| Compound | Space group | Method | Result |
|---|---|---|---|
| LiWF6 | P-1 | r²SCAN+U | elastic constant C44 21.5 GPa; elastic constant C55 21.9 GPa; elastic constant C66 18.5 GPa; elastic constant C14 -6.9 GPa; elastic constant C15 1.6 GPa; elastic constant C16 -1.2 GPa |
| PaCuF₆ | R3̄ | r²SCAN+rVV10 | net magnetization 0.00 μ_B/atom |